monoclinic BiVO4 (010) on top of monoclinic TiS3 (001) by r2SCAN+rVV10 with HSE06 band edges => valence band offset (BiVO4 relative to TiS3) -1.85 eV
orthorhombic Sr2Nb2O7 (010) on top of tetragonal CuGaSe2 (110) by r2SCAN+rVV10 with HSE06 band edges => valence band offset (Sr2Nb2O7 relative to CuGaSe2) -3.22 eV, conduction band offset (Sr2Nb2O7 relative to CuGaSe2) -0.534 eV
rhombohedral BaGeF6 (11-20) on top of cubic GeTe (111) by r2SCAN+rVV10 with HSE06 band edges => valence band offset (BaGeF6 relative to GeTe) -6.23 eV, conduction band offset (BaGeF6 relative to GeTe) 2.04 eV
cubic Cu3TaSe4 (110) on top of rhombohedral BiFeO3 (11-20) by r2SCAN+rVV10 with HSE06 band edges => valence band offset (Cu3TaSe4 relative to BiFeO3) 1.44 eV, conduction band offset (Cu3TaSe4 relative to BiFeO3) 0.45 eV
P-4m2 AlInP2(100) [zincblende (110)] on C2/m Ga2O3(100) by r2SCAN+rVV10 with HSE06 band edges => valence band offset (AlInP2 relative to Ga2O3) 2.75 eV, conduction band offset (AlInP2 relative to Ga2O3) 0.768 eV
R-3m KLaO2(0001) on Fm-3m CeO2(111) by r2SCAN+rVV10 with HSE06 band edges => valence band offset (KLaO2 relative to CeO2) 1.97 eV, conduction band offset (KLaO2 relative to CeO2) 3.62 eV
cubic RbCl (100) on top of monoclinic HfO2 (11-1) by r2SCAN+rVV10 with HSE06 band edges => valence band offset (RbCl relative to HfO2) -0.200 eV, conduction band offset (RbCl relative to HfO2) 0.427 eV
cubic LiCl (100) on top of tetragonal BaTe2 (100) by r2SCAN+rVV10 with HSE06 band edges => valence band offset (LiCl relative to BaTe2) -4.39 eV, conduction band offset (LiCl relative to BaTe2) 2.43 eV
tetragonal BaS3 (100) on top of zircon-type ZrSiO4 (100) by r2SCAN+rVV10 with HSE06 band edges => valence band offset (BaS3 relative to ZrSiO4) 2.93 eV, conduction band offset (BaS3 relative to ZrSiO4) -1.11 eV
tetragonal AgAlSe2 (110) on top of orthorhombic LaAsTe (001) by r2SCAN+rVV10 with HSE06 band edges => valence band offset (AgAlSe2 relative to LaAsTe) -1.12 eV, conduction band offset (AgAlSe2 relative to LaAsTe) 0.74 eV
cubic Si (110) on top of perovskite GdGaO3 (001) by r2SCAN+rVV10 with HSE06 band edges (remark: 4f levels left out) => valence band offset (Si relative to GdGaO3) 2.65 eV, conduction band offset (Si relative to GdGaO3) -2.06 eV
I41/amd ZrSiO4(100) on Pmmm KAuO2(011) by r2SCAN+rVV10 with HSE06 band edges => valence band offset (ZrSiO4 relative to KAuO2) -1.19 eV, conduction band offset (ZrSiO4 relative to KAuO2) 2.40 eV